{"compound": "Sr4La2MgRu2O12", "space_group": "P4/nmm, no. 129", "method": "r2SCAN", "total magnetic moment per formula unit [Bohr magnetons]": 4.00}
{"compound": "Au4Sb3", "space_group": "R-3m, no. 166", "method": "rev-vdW-DF2", "total magnetic moment per formula unit [Bohr magnetons]": 0.00}